First-principles data

Tl2Cu2GeTe4 (Fmm2) by r²SCAN+rVV10 => ε′(633 nm) 12, absorptive part ε2 of the complex permittivity for 633 nm light 13
Y2Pt3Cu (P63/mmc) by r2SCAN meta-GGA => ε′(633 nm) 5.7, absorptive part ε2 of the complex permittivity for 633 nm light 25
NiPt2 (I4/mmm) by r2SCAN meta-GGA => ε′(633 nm) -16, absorptive part ε2 of the complex permittivity for 633 nm light 25
La8AsSe4S3 (R-3m) by r²SCAN+rVV10 => ε′(633 nm) -0.74, absorptive part ε2 of the complex permittivity for 633 nm light 1.9